When Ga2 Se2 Te1 [#109] ((110)-plane biaxial strain: -4.5%) is calculated with GGA-PBEsol, the wavenumber of the lowest-lying optical phonon at the Brillouin zone centre (negative if imaginary) is 38.33 cm⁻¹.

We ran r²SCAN+rVV10 on Ba3 Bi1 O1 [#221] and found that its Fermi-level DOS including spin-orbit effects is 0.54 per eV per atom.

When Ba2 Ir1 O6 Pb1 [#12] is calculated with r²SCAN, the hole effective mass at 17 degrees from the crystallographic c direction is 0.27 m₀, the effective hole mass parallel to b is 0.49 m₀ and the effective mass of holes at 17° to the bc-plane normal is 0.75 m₀.

When Co4 In1 Ti1 [#216] is calculated with r²SCAN, the N(E_F) is 1.35 per eV per atom.

We ran r²SCAN with spin–orbit coupling on electron carriers in willemite-type zinc orthogermanate and found that its maximum power factor per unit relaxation time (PF/τ) at 300 K is 2.3 ×10¹⁰ W/(m K² s), its maximum power factor per unit relaxation time (PF/τ) at 600 K is 6.2 ×10¹⁰ W/(m K² s) and its maximum power factor per unit relaxation time (PF/τ) at 900 K is 11 ×10¹⁰ W/(m K² s).

When Cu1 Na1 Se3 Ti1 [#11] is calculated with r²SCAN, the principal EFG component V_zz at the Na site is 0.44 ×10²¹ V/m², the asymmetry parameter of the electric field gradient at Na is 0.09, the magnitude of the Na quadrupole coupling constant is 1.11 MHz, the Na NQR frequency ν_NQR (highest line) is 0.558 MHz, the principal EFG component V_zz at the Cu site is 1.29 ×10²¹ V/m² and the asymmetry parameter of the electric field gradient at Cu is 0.27.

When Nb8 Zn1 [#139] is calculated with r²SCAN, the ħω_p is 4.93 eV, the rms Fermi velocity ⟨v_F²⟩^(1/2) is 4.13 ×10⁵ m/s, the ρ_0 × λ is 8.89 ×10⁻¹⁶ Ω m², the ħω_p,min is 3.87 eV, the max. plasma freq. is 6.56 eV and the product of resistivity and electron mean free path along the most favourable axis is 5.02 ×10⁻¹⁶ Ω m².

When chalcopyrite silver thioaluminate is calculated with r²SCAN, the 11 component of the elastic stiffness tensor in Voigt notation is 91.8 GPa, the 12 component of the elastic stiffness tensor in Voigt notation is 60.9 GPa, the 13 component of the elastic stiffness tensor in Voigt notation is 61.2 GPa, the 33 component of the elastic stiffness tensor in Voigt notation is 82.8 GPa, the 44 component of the elastic stiffness tensor in Voigt notation is 24.5 GPa and the 66 component of the elastic stiffness tensor in Voigt notation is 32.1 GPa.

When Co1 Mn3 Ni4 [#123] ((001)-plane biaxial strain: -3%) is calculated with r²SCAN, the density of electronic states g(E) within roughly 0.2 eV on either side of the Fermi level is 0.574 states/eV per atom, the spin polarisation near the Fermi level is -42.97 % and the maximum spin magnetic moment on a single atom is 3.450 μ_B.

We ran r²SCAN with spin–orbit coupling on holes in Cd1 Se2 Zn1 [#115] and found that its thermopower at 900 K for a doping level of 1e+18 cm⁻³ is 674 μV K⁻¹, its thermopower at 900 K for a doping level of 1e+19 cm⁻³ is 477 μV K⁻¹, its thermopower at 900 K for a doping level of 1e+20 cm⁻³ is 288 μV K⁻¹ and its thermopower at 900 K for a doping level of 1e+21 cm⁻³ is 136 μV K⁻¹.

When Y8AsTe4Se3 [R-3m] is calculated with r²SCAN+rVV10, the principal EFG component V_zz at the As site is -0.22 ×10²¹ V/m², the asymmetry parameter of the electric field gradient at As is 0.00, the magnitude of the As quadrupole coupling constant is 1.68 MHz, the As NQR frequency ν_NQR (highest line) is 0.838 MHz, the principal EFG component V_zz at the Se site is 0.93 ×10²¹ V/m² and the asymmetry parameter of the electric field gradient at Se is 0.78.

When Fe5 Hf3 Mn3 Ta1 [#156] is calculated with r²SCAN, the Fe–Fe nearest-neighbor distance is 2.44 Å, the minimum manganese–iron bond distance d_min is 2.46 Å, the minimum hafnium–manganese bond distance d_min is 2.84 Å, the minimum tantalum–iron bond distance d_min is 2.88 Å and the minimum hafnium–iron bond distance d_min is 2.91 Å.

When protoenstatite (magnesium metasilicate) (at a temperature of 300 K) is calculated with r²SCAN, the frequency below which phonons contribute 50% of κ_L is 110 cm⁻¹ and the frequency below which phonons contribute 90% of κ_L is 341 cm⁻¹.

When NaScTi2O6 [R3] (on the lattice of NaScPb2O6) is calculated with WC (remark: doubtful), the direction-averaged hole mass m_h (harmonic mean) is 7.702 m₀.

When C1 Co2 In1 Rh1 [#123] is calculated with SevenNet-0 (machine-learned potential), the Hill shear modulus is 53.33 GPa, the polycrystalline Young's modulus (Hill) is 147.9 GPa, the elastic stiffness constant C11 is 312.1 GPa, the elastic stiffness constant C12 is 154.0 GPa, the elastic stiffness constant C13 is 165.9 GPa and the elastic stiffness constant C33 is 381.0 GPa.

We ran r²SCAN with spin–orbit coupling on holes in wurtzite boron monoarsenide and found that its max. power factor/τ (Seebeck magnitude ≥ 100 μV/K, T = 300 K) is 3.3 ×10¹⁰ W/(m K² s) and its max. power factor/τ (Seebeck magnitude ≥ 100 μV/K, T = 900 K) is 26 ×10¹⁰ W/(m K² s).